When Li$_3$MnSb$_2$ (I$\bar{4}$2d) (double counting: fixed, kelvin: 600) is calculated with PBEsol+DMFT at 600 K with a fixed double counting, the magnetic ions' share of the states at the poorer edge of the gap by DMFT, taken as 0 if there is no gap or a wide band sets it is 0.0 %. When Ni$_2$TaSe$_3$ (P2$_1$/m) is calculated with PBEsol+DMFT at 600 K with a fixed double counting, the magnetic ions' share of the states at the poorer edge of the gap by DMFT, taken as 0 if there is no gap or a wide band sets it is 0.0 %.